Within PET-OMat-S (machine-learned potential), Ca2MgRhO6 (space group R-3, rhombohedral) (remark: not the ground state) is found to have a cell volume per atom of 11.8 A^3/atom. Ag2SnSTe2 (space group P3m1, trigonal) was studied in HSE06 hybrid DFT, where its cell volume per atom equals 24.4 A^3/atom. CaScB12 (space group P4/mmm, tetragonal) was studied in r2SCAN meta-GGA, where its cell volume per atom equals 9.8 A^3/atom. Within PET-MAD-S 1.6 (machine-learned potential), Nb4VB6 (space group Cmmm, orthorhombic) is found to have a cell volume per atom of 10.5 A^3/atom.